Q: What does DD-RSH-CAM give for Cl on O's site in Sr2GeO4 in P21/c (site 4e at 0.14 0.17 0.14)?
A: The transition level above valence band (+1/-1) is 5.92 eV and the transition level below conduction band (+1/-1) is 1.57 eV.

Task: estimate the r2SCAN + spin-orbit coupling result for conduction electrons in BaBi4Br2O6 in I4/mmm, no. 139 (remark: The undoped crystal's own electrons and holes change the coefficient by 10 μV/K or more up to 10²⁰ per cm³ at 300 K, up to 10²⁰ at 600 K and up to 10²⁰ at 900 K, and the second set's often at heavier doping and lower temperature too. Those values hang on the overlap, and on giving electrons and holes the same relaxation time. r2SCAN can close a real gap).
Answer: Seebeck coefficient at 300 K (doping 1e+18 per cm³) -2 μV/K, Seebeck coefficient at 300 K (doping 1e+19 per cm³) -2 μV/K, Seebeck coefficient at 300 K (doping 1e+20 per cm³) -4 μV/K and Seebeck coefficient at 300 K (doping 1e+21 per cm³) -10 μV/K